DFT results

compound, method, remark, n-type Schottky barrier [eV], p-type Schottky barrier [eV]
film of cubic Pd₃Sn(110) on monoclinic Ga₂O₃(100), r²SCAN+rVV10 with HSE06 band edges, this method failed a lab check: a barrier's change between two metals on one substrate, 0.49, 3.68
"TiSi₂ deposited on Si(001), with Zn segregation", r²SCAN with HSE06 band edges, this method failed its lab check, 0.56, 0.56
film of tetragonal MoO₂(101) on antifluorite Na₂Te(110), r²SCAN+rVV10 with HSE06 band edges, this method failed a lab check: a barrier's change between two metals on one substrate, 0.82, 1.90
film of orthorhombic W₂C(010) on cubic InP(110), r²SCAN+rVV10 with HSE06 band edges, this method failed a lab check: a barrier's change between two metals on one substrate, 0.54, 0.85